First-principles data

Within DFT-HSE06, C$_{11}$H$_{16}$BrN in No. 4 is found to have a computed band gap of 5.00 eV.